DFT results

crystal	symmetry	method	remark	result
monoclinic Ca2 Hg1 Pt2	C2/c, monoclinic	DFT (r2SCAN)	-	total magnetization 0.00 μB per formula unit
cubic YHO	F4̄3m, cubic	DFT (r2SCAN)	-	net magnetic moment 0.00 μB per formula unit
cubic Be4 Co1 Ni3	Im3̄m, cubic	r2SCAN+rVV10	-	magnetic moment 0.00 μB/formula unit
orthorhombic Fe3 V1	Fmmm, orthorhombic	DFT (PBEsol)	doubtful; another spin order may be lower	net moment per formula unit 5.22 μB
orthorhombic Be1 H4 Mg1	Cmcm, orthorhombic	r2SCANh	-	net magnetisation per formula unit 0.00 μ_B
hexagonal B2 Fe1	P6/mmm, hexagonal	DFT (PBEsol)	-	magnetic moment 0.65 μB per formula unit
monoclinic C5 F1 Ta2 Ti4	C2/m, monoclinic	DFT (r2SCAN)	-	total magnetic moment per formula unit 0.00 μB
trigonal S8 Ta1 V2 W1	P3m1, trigonal	rVV10	another spin order may be lower	magnetic moment 1.86 μB per formula unit